First-principles data

Within PBE, Pb3Cd2S3Se2 (R3m) is found to have a unit cell volume (hexagonal axes, Z = 3) of 765.1 Å³.
monoclinic PtSe8Sn2Zr (P2/m, No. 10) was studied in rev-vdW-DF2, where its unit cell volume (Z = 1) equals 303.5 Å³.
monoclinic Cu2Te3Ti (P21/m, No. 11) was studied in r2SCAN+D3(BJ), where its unit cell volume equals 287.8 Å³ and its number of formula units Z equals 2.
Within HSEsol, Ca2ScAg3 (P4/mmm) is found to have a unit cell volume (6 atoms) of 137.8 Å³ and a volume per atom of 22.96 Å³.
orthorhombic GaInP2 (Pmn21, No. 31) was studied in PBEsol, where its unit cell volume (8 atoms) equals 180.5 Å³.
rhombohedral O12P3RbTh2 (R-3c, No. 167) was studied in r²SCAN, where its unit cell volume (hexagonal axes) equals 1930 Å³ and its number of atoms in the cell equals 108.
Within r²SCAN, orthorhombic Pt5Rh6Ru (Immm, No. 71) is found to have a unit cell volume of 344.2 Å³ and a number of formula units Z of 2.
ZrNiCuAl (P-6m2) was studied in vdW-DF3-opt1, where its unit cell volume equals 117.4 Å³ and its number of formula units Z equals 2.
trigonal BeCdS4Zn2 (P3m1, No. 156) was studied in r2SCAN+D3(BJ), where its unit cell volume (Z = 1) equals 153.8 Å³.
Cu3SbTe4 (P-43m) was studied in LDA, where its unit cell volume equals 184.1 Å³ and its number of formula units Z equals 1.
orthorhombic B4ThTi (Cmmm, No. 65) was studied in r²SCAN, where its unit cell volume (24 atoms) equals 274.3 Å³.
Fe3Al2Ge3 (P-1) was studied in r²SCAN, where its unit cell volume equals 212.3 Å³, its number of formula units Z equals 2 and its volume per atom equals 13.27 Å³.
Zn3SSe2 (I-4m2) was studied in LDA, where its unit cell volume equals 248.9 Å³ and its number of atoms in the cell equals 12.
triclinic CaNa3O5Ta (P-1, No. 2) was studied in r²SCAN, where its unit cell volume (20 atoms) equals 249.2 Å³.
Within r²SCAN, monoclinic Hg2P3SbSn2 (C2, No. 5) is found to have a unit cell volume (16 atoms) of 441.6 Å³.
Within r²SCAN, cubic F6IrLiRb2 (Fm-3m, No. 225) is found to have a unit cell volume of 560.4 Å³ and a number of formula units Z of 4.